r²SCAN gives C2 O1 S3 Sc6 in C2/m, #12 an absorption cross section per unit volume of a small sphere in water from 400 to 700 nm of 11 μm²/μm³ and an absorption cross section per unit volume of a small sphere in water from 700 to 1350 nm of 19 μm²/μm³.
r²SCAN predicts that ScPdGe (scandium palladium germanide) in P-6m2, #187 has an absorption cross section per unit volume of a small sphere in water from 400 to 700 nm of 17 μm²/μm³ and an absorption cross section per unit volume of a small sphere in water from 700 to 1350 nm of 3.4 μm²/μm³.
r²SCAN predicts that IrAu2Sn4 intermetallic in C2/m, #12 has an absorption cross section per unit volume of a small sphere in water from 400 to 700 nm of 13 μm²/μm³ and an absorption cross section per unit volume of a small sphere in water from 700 to 1350 nm of 4.3 μm²/μm³.
r²SCAN gives Ni12CuB5 in Immm an absorption cross section per unit volume of a small sphere in water from 400 to 700 nm of 17 μm²/μm³ and an absorption cross section per unit volume of a small sphere in water from 700 to 1350 nm of 3.9 μm²/μm³.
r²SCAN predicts that SrPd4Ga6 intermetallic in P-6m2, #187 has an absorption cross section per unit volume of a small sphere in water from 400 to 700 nm of 22 μm²/μm³ and an absorption cross section per unit volume of a small sphere in water from 700 to 1350 nm of 3.2 μm²/μm³.
r²SCAN predicts that TaFeGa intermetallic in Imma, #74 has an absorption cross section per unit volume of a small sphere in water from 400 to 700 nm of 14 μm²/μm³ and an absorption cross section per unit volume of a small sphere in water from 700 to 1350 nm of 5.0 μm²/μm³.
r²SCAN gives Tb4RhCd intermetallic in F-43m, #216 an absorption cross section per unit volume of a small sphere in water from 400 to 700 nm of 15 μm²/μm³ and an absorption cross section per unit volume of a small sphere in water from 700 to 1350 nm of 5.7 μm²/μm³.
r²SCAN gives TiPd4Pt intermetallic in C2/m, #12 an absorption cross section per unit volume of a small sphere in water from 400 to 700 nm of 9.5 μm²/μm³ and an absorption cross section per unit volume of a small sphere in water from 700 to 1350 nm of 3.5 μm²/μm³.
r²SCAN gives MoNiAu2 intermetallic in P4mm, #99 an absorption cross section per unit volume of a small sphere in water from 400 to 700 nm of 13 μm²/μm³ and an absorption cross section per unit volume of a small sphere in water from 700 to 1350 nm of 3.6 μm²/μm³.
r2SCAN+rVV10 gives Ag2 As1 Se4 Tl1 in I222, #23 an absorption cross section per unit volume of a small sphere in water from 400 to 700 nm of 7.1 μm²/μm³ and an absorption cross section per unit volume of a small sphere in water from 700 to 1350 nm of 1.4 μm²/μm³.
r²SCAN predicts that Ti2Pd3Pt3 in P63/mmc has an absorption cross section per unit volume of a small sphere in water from 400 to 700 nm of 6.6 μm²/μm³ and an absorption cross section per unit volume of a small sphere in water from 700 to 1350 nm of 2.1 μm²/μm³.
r²SCAN gives La3Cu2Si4 (lanthanum copper silicide) in C2/m, #12 an absorption cross section per unit volume of a small sphere in water from 400 to 700 nm of 15 μm²/μm³ and an absorption cross section per unit volume of a small sphere in water from 700 to 1350 nm of 5.4 μm²/μm³.
r²SCAN predicts that La2PtAu intermetallic in Amm2, #38 has an absorption cross section per unit volume of a small sphere in water from 400 to 700 nm of 22 μm²/μm³ and an absorption cross section per unit volume of a small sphere in water from 700 to 1350 nm of 7.5 μm²/μm³.
r²SCAN gives Sr3Sn4Sb (strontium tin antimonide) in I4/mcm, #140 an absorption cross section per unit volume of a small sphere in water from 400 to 700 nm of 16 μm²/μm³ and an absorption cross section per unit volume of a small sphere in water from 700 to 1350 nm of 4.3 μm²/μm³.
r²SCAN predicts that Ti6ON5 in C2/m has an absorption cross section per unit volume of a small sphere in water from 400 to 700 nm of 48 μm²/μm³ and an absorption cross section per unit volume of a small sphere in water from 700 to 1350 nm of 2.6 μm²/μm³.
r2SCAN+rVV10 gives FrInBi2 in C2/c an absorption cross section per unit volume of a small sphere in water from 400 to 700 nm of 11 μm²/μm³ and an absorption cross section per unit volume of a small sphere in water from 700 to 1350 nm of 3.1 μm²/μm³.
r²SCAN predicts that Ba4PdAu2 intermetallic in C2/m, #12 has an absorption cross section per unit volume of a small sphere in water from 400 to 700 nm of 38 μm²/μm³ and an absorption cross section per unit volume of a small sphere in water from 700 to 1350 nm of 9.1 μm²/μm³.
r²SCAN predicts that Pt6Ga8Al intermetallic in R-3, #148 has an absorption cross section per unit volume of a small sphere in water from 400 to 700 nm of 14 μm²/μm³ and an absorption cross section per unit volume of a small sphere in water from 700 to 1350 nm of 8.0 μm²/μm³.
r²SCAN gives PaRuB4 (protactinium ruthenium boride) in Cmmm, #65 an absorption cross section per unit volume of a small sphere in water from 400 to 700 nm of 11 μm²/μm³ and an absorption cross section per unit volume of a small sphere in water from 700 to 1350 nm of 5.8 μm²/μm³.
r²SCAN gives Y2Pd2In intermetallic in Cmmm, #65 an absorption cross section per unit volume of a small sphere in water from 400 to 700 nm of 20 μm²/μm³ and an absorption cross section per unit volume of a small sphere in water from 700 to 1350 nm of 6.3 μm²/μm³.
r²SCAN predicts that Ca2RuAl3 intermetallic in R-3m, #166 has an absorption cross section per unit volume of a small sphere in water from 400 to 700 nm of 19 μm²/μm³ and an absorption cross section per unit volume of a small sphere in water from 700 to 1350 nm of 6.8 μm²/μm³.
r²SCAN gives MgPd6Cu5 intermetallic in Cmmm, #65 an absorption cross section per unit volume of a small sphere in water from 400 to 700 nm of 19 μm²/μm³ and an absorption cross section per unit volume of a small sphere in water from 700 to 1350 nm of 5.1 μm²/μm³.
r²SCAN gives YZrCu4 intermetallic in Pmmm, #47 an absorption cross section per unit volume of a small sphere in water from 400 to 700 nm of 23 μm²/μm³ and an absorption cross section per unit volume of a small sphere in water from 700 to 1350 nm of 3.5 μm²/μm³.
r²SCAN predicts that SrRhGa2 intermetallic in Pnma, #62 has an absorption cross section per unit volume of a small sphere in water from 400 to 700 nm of 17 μm²/μm³ and an absorption cross section per unit volume of a small sphere in water from 700 to 1350 nm of 4.6 μm²/μm³.